Calculated properties

| crystal | symmetry | method | result |
|---|---|---|---|
| CaGeIrO5 | C2/c | DFT (r2SCAN) | mean Bader basin volume (Ca) 11.8 Å³; mean Bader basin volume (Ge) 7.8 Å³; mean Bader basin volume (Ir) 12.4 Å³; mean Bader basin volume (O) 13.0 Å³ |
| Ni3Nd4O10 | P2_1/c | r2SCAN+U | mean Bader basin volume (Nd) 15.9 Å³; mean Bader basin volume (Ni) 7.4 Å³; mean Bader basin volume (O) 11.7 Å³ |
| Al3Pt12Sb | P4/mmm | DFT (r2SCAN) | mean Bader basin volume (Pt) 17.7 Å³; mean Bader basin volume (Al) 5.2 Å³; mean Bader basin volume (Sb) 14.8 Å³ |
| Au5Cu2Ca4 | P2/m | DFT (r2SCAN) | mean Bader basin volume (Ca) 13.7 Å³; mean Bader basin volume (Cu) 20.3 Å³; mean Bader basin volume (Au) 29.2 Å³ |
| Zr2C | P-3m1 | DFT (r2SCAN) | mean Bader basin volume (Zr) 18.7 Å³; mean Bader basin volume (C) 14.8 Å³ |
| phosphorus trichloride | Pnma | r2SCAN+rVV10 | mean Bader basin volume (P) 16.4 Å³; mean Bader basin volume (Cl) 31.2 Å³ |
| Co6La12Sb | Im-3 | DFT (r2SCAN) | mean Bader basin volume (La) 28.2 Å³; mean Bader basin volume (Co) 22.7 Å³; mean Bader basin volume (Sb) 48.8 Å³ |
| CaSb3F15 | P2_12_12_1 | DFT (r2SCAN) | mean Bader basin volume (Ca) 11.5 Å³; mean Bader basin volume (Sb) 12.3 Å³; mean Bader basin volume (F) 15.8 Å³ |
| ZrY3K3Se8 | R-3m | r2SCAN+rVV10 | mean Bader basin volume (K) 21.6 Å³; mean Bader basin volume (Y) 15.1 Å³; mean Bader basin volume (Zr) 13.7 Å³; mean Bader basin volume (Se) 38.7 Å³ |
| NaPd3Si2 | Imm2 | DFT (r2SCAN) | mean Bader basin volume (Na) 9.2 Å³; mean Bader basin volume (Pd) 20.4 Å³; mean Bader basin volume (Si) 13.7 Å³ |
| Ra2CrNpO6 | Fm-3m | r2SCAN+U | mean Bader basin volume (Ra) 24.3 Å³; mean Bader basin volume (Cr) 8.1 Å³; mean Bader basin volume (Np) 14.4 Å³; mean Bader basin volume (O) 12.9 Å³ |
| Bi10Se3 | R-3m | r2SCAN+rVV10 | mean Bader basin volume (Bi) 33.3 Å³; mean Bader basin volume (Se) 31.3 Å³ |
| In2AgMgSr | Imm2 | DFT (r2SCAN) | mean Bader basin volume (Sr) 21.5 Å³; mean Bader basin volume (Mg) 8.9 Å³; mean Bader basin volume (Ag) 32.8 Å³; mean Bader basin volume (In) 34.2 Å³ |
| Pt5Rh6Ru | Immm | DFT (r2SCAN) | mean Bader basin volume (Ru) 13.2 Å³; mean Bader basin volume (Rh) 13.5 Å³; mean Bader basin volume (Pt) 15.6 Å³ |
| Y5S4 | R-3m | DFT (r2SCAN) | mean Bader basin volume (Y) 19.5 Å³; mean Bader basin volume (S) 27.0 Å³ |
| Hg6TlSe4Br5 | I4/m | r2SCAN+rVV10 | mean Bader basin volume (Tl) 33.0 Å³; mean Bader basin volume (Hg) 24.1 Å³; mean Bader basin volume (Se) 28.1 Å³; mean Bader basin volume (Br) 34.3 Å³ |